rev-vdW-DF2 gives TaMo3Se6Te2 in P-6m2 a density of states within about 0.4 eV of the Fermi level of 0.275 states/eV per atom.
DFT (PBEsol) gives Cr3Pt4Cu in No. 123 (remark: not the ground state; doubtful: a reported test of magnetic order or of stability may not show what is said of it) a net moment of 0.17 μB/atom.
r2SCAN meta-GGA gives hexagonal TiB2 an energy of formation of -1.11 eV/atom. When TiB2 (P6/mmm) is measured, the formation enthalpy is -77.4 kcal/mol (298 K, oxygen bomb calorimetry).
r2SCAN+U predicts that CuMn4O8 in No. 12 has a volume of 11.7 Å³/atom.
r2SCAN meta-GGA gives Mg3CrHf2N6 in No. 12 a sizes of spin moments (with spin-orbit coupling, Cr) of 2.06 μB and a net spin moment (with spin-orbit coupling) of 2.00 μB per formula unit.
r2SCAN+rVV10 predicts that Nb3VTe8 in No. 187 (remark: the magnetic order is undecided) has a largest atomic moment of 1.39 μB, a magnetisation of 0.13 T, a size of the spin polarisation at Fermi level of 16 % and a lead of parallel spins over the best other order of 0.0 meV per magnetic atom.
r2SCAN+rVV10 gives La2PtSe in No. 166 a wavelength (dip in reflectance) of 580 nm and a reflectance (dip in reflectance) of 14 %.
r2SCAN+rVV10 gives PaZrSe4 in No. 12 a theoretical layer band gap of 0.00 eV.
r2SCAN+rVV10 predicts that BiCrSb14Te24 in No. 8 has a volume of 32.6 Å³/atom.
r2SCAN meta-GGA predicts that SrMg8Al4 in No. 139 has a unscreened plasma energy of free electrons of 5.05 eV, a least unscreened plasma energy over polarisations of 4.31 eV, a lowest plasmon of 11.84 eV, a plasmonic quality −ε1/ε2 at 633 nm of 1.1, a sunlight absorbed by an opaque piece of 21 % and a daylight through a 10 nm film of 17 %.
PET-OMat-S (machine-learned potential) gives Y2Hf4C3N3 in No. 13 (2/2 superlattice) an energy of formation of -1.35 eV/atom.
r2SCAN+rVV10 predicts that MgI2 in R-3m has an energy above hull of 0.0 meV/atom, a cohesive energy of 2.80 eV/atom, a density of 4.48 g/cm³ and a formation energy with spin-orbit coupling of -1.204 eV/atom. In the lab, MgI2 (CdI2 type, P-3m1) shows a formation enthalpy of -367 kJ/mol. In the lab, MgI2 (P-3m1) shows a cohesive energy of 180 kcal/mol, or 2.602 eV per atom and a density of 4.496 g/cm³ (calculated X-ray density).